Sr5Sb3 (P6_3/mcm) by r²SCAN+rVV10 -> shear modulus 23.0 GPa, Young's modulus 56.4 GPa, Poisson ratio 0.23, density 4.60 g/cm³, hydrostatic bulk modulus 32.4 GPa, universal anisotropy index 0.58
Pb7Nb10 (P-31m), under biaxial strain of -0.8% in the (0001) plane by PBEsol -> volume 21 Å³/atom
SnPd9Y2 (P4/mmm) by r2SCAN -> electrons per atom (filled shells, Y 4d) 2.0, band centre from the Fermi level (filled shells, Y 4d) -2.76 eV, electrons per atom (filled shells, Pd 4d) 9.4, band centre from the Fermi level (filled shells, Pd 4d) -2.64 eV, electrons per atom (filled shells, Sn 5s) 1.4, band centre from the Fermi level (filled shells, Sn 5s) -7.56 eV
GaCuSSe (I2_12_12_1) by r2SCAN -> density 5.036 g/cm³, mean distance to the nearest neighbour 2.324 Å, lattice constant a 5.437 Å, lattice constant b 5.476 Å, lattice constant c 10.82 Å, mean distance from the Ga site to its 4 nearest neighbours 2.363 Å
LaWO4Cl (Pnma) by r2SCAN -> elastic constant (C44) 61.2 GPa, elastic constant (C55) 32.4 GPa, elastic constant (C66) 3.8 GPa
Bi2Se2S (R3m) by r²SCAN+rVV10 -> isochoric specific heat at 298 K 0.198 J/(g K)
C5H3Br2N (Pnma) by r²SCAN+rVV10 -> electron density of states mass 6.0 m_e, effective density of conduction states at 300 K 3.6e+20 per cm³, distance to the next conduction band 0.00 eV, hole mass 1.9 m_e, hole density of states mass 3.8 m_e, effective density of valence states at 300 K 1.8e+20 per cm³
CmOCl (P4/nmm) by r2SCAN -> energy above hull 0.0 meV/atom, cohesive energy 5.91 eV/atom, density 9.14 g/cm³, net moment 0.00 μB per formula unit, formation energy with spin-orbit coupling -3.240 eV/atom
ZnAl2SnBi4 (I-42m) by PBEsol -> formation energy 0.1 eV/atom
TbSmO2Br2 (P4mm) by r²SCAN+rVV10 shifted to the HSE06 gap -> refractive index at long wavelengths 2.01, electronic permittivity 4.05, refractive index at 589 nm 2.05, birefringence at long wavelengths 0.086, birefringence at 589 nm 0.092, Abbe number 37
Pd2EuAs2 (I4/mmm) by r2SCAN -> mean Bader basin volume (Eu) 19.4 Å³, mean Bader basin volume (Pd) 18.6 Å³, mean Bader basin volume (As) 20.0 Å³
Ta6Ni16Ge7 (Fm-3m) by r2SCAN -> volume 13 Å³/atom
NaH3Se2O6(0 1 1) slab (P2_1/c), terminated by H over Se, O, O and H by r2SCAN -> filled surface states above valence top 0.23 eV, tensile surface stress averaged over directions 0.1 N/m
Bi2O3 (R-3c) by r2SCAN -> quadrupole coupling size (O) 3.01 MHz, highest NQR line (O) 0.896 MHz
Pd2Ge/Ge(111) Schottky contact by r²SCAN with HSE06 band edges -> electron barrier 0.627 eV, hole barrier 0.0254 eV
ZnIr2CaSi (P4/nmm) by r2SCAN -> field gradient Vzz (Ca) 1.50 ×10²¹ V/m², field gradient's asymmetry (Ca) 0.00, quadrupole coupling size (Ca) 1.48 MHz, highest NQR line (Ca) 0.317 MHz, field gradient Vzz (Zn) -0.77 ×10²¹ V/m², field gradient's asymmetry (Zn) 0.00
Zn2IrMn (I4/mmm) by r2SCAN -> unscreened plasma energy of free electrons 6.18 eV, least unscreened plasma energy over polarisations 5.74 eV, lowest plasmon 15.89 eV, sunlight absorbed by an opaque piece 42 %, daylight through a 10 nm film 21 %, width of hyperbolic range 0.00 eV
InV2 (Cmcm) by LDA (remark: doubtful: the cells may differ in a second way, such as a distortion that only some of them made, so their differences needn't come from the stated change) -> formation energy 0.1 eV/atom
ordered ZnSn0.5Si0.5P2 (I-4), substitutional Li on the Zn site (Li_Zn), growth environment most conducive to this defect, lattice site 2c (0, 0.5, 0.25) by r²SCAN with HSE06 band edges -> formation energy with Fermi level at valence band top (charge 0) 1.24 eV, formation energy with Fermi level at valence band top (charge -1) 1.28 eV
RuGa2 (Fddd), (010) surface, ending in Ga over Ru by r2SCAN -> surface energy 2.0 J/m2
Tb3Ir3Ga8 (Immm) by r2SCAN -> bulk modulus 111 GPa
tetragonal ZrO2(100) with a cubic FeNi3(110) overlayer, fit 2 by r²SCAN+rVV10 -> shortest distance across 1.91 Å, interface dipole 0.934 eV
rocksalt YTe (Fm-3m) by r²SCAN+rVV10 -> absorption of a small sphere in water (400 to 700 nm) 31 μm²/μm³, absorption of a small sphere in water (700 to 1350 nm) 15 μm²/μm³
NiAgK2Br6 (I4/m) by r²SCAN+U+rVV10 -> field gradient Vzz (Ni) -2.94 ×10²¹ V/m², field gradient's asymmetry (Ni) 0.00, quadrupole coupling size (Ni) 11.5 MHz, highest NQR line (Ni) 5.75 MHz
tetragonal TaMoN(001) with a cubic Ca(100) overlayer by r²SCAN+rVV10 -> work of separation 1.24 J/m², shortest distance across 2.41 Å, contact potential 0.10 eV
MgIrZn, (110) film, about 9 Å thick by HSE06 -> calculated band gap 0.0 eV
InPt9Pd2 (P4/mmm) by r2SCAN -> plasma frequency 4.84 eV, rms Fermi velocity 3.24 ×10⁵ m/s, resistivity times mean free path 8.08 ×10⁻¹⁶ Ω m², lowest plasma frequency 3.72 eV, highest plasma frequency 5.31 eV, resistivity times mean free path along best axis 6.99 ×10⁻¹⁶ Ω m²
AlCu5La12Si3Se12S16 (P1) by rev-vdW-DF2 -> formation energy -1.6 eV/atom
AuCs5O2Se (P4/mmm) by MACE-MPA-0 (machine-learned potential) -> volume 39 Å³/atom
ordered Cd0.25Hg0.75S (R3m), uniaxially strained by +2.4% along [1-100] by PBEsol+D3(BJ) -> volume 25 Å³/atom
V15BiK16O48 (Pm) by r2SCAN -> density 3.10 g/cm³, energy above competing phases 25 meV/atom, cohesive energy 5.23 eV/atom
InIrLa5 (P4/mmm) by r2SCAN -> plasma frequency 2.28 eV, rms Fermi velocity 2.39 ×10⁵ m/s, resistivity times mean free path 25.2 ×10⁻¹⁶ Ω m², lowest plasma frequency 1.71 eV, highest plasma frequency 2.51 eV, resistivity times mean free path along best axis 21.4 ×10⁻¹⁶ Ω m²